compound  space group  functional  resistivity times mean free path, ρλ (along c) [10⁻¹⁶ Ω m²]
La-In compound La3In2  I4/mmm, no. 139  PBEsol  26.25
CaGeC  P4/nmm  SOGGA  32.89